DFT results

Cd5Hg2Te7 in R3m
functional: MACE-MPA-0 (machine-learned potential)
cell volume (hexagonal axes, Z = 3): 1549 Å³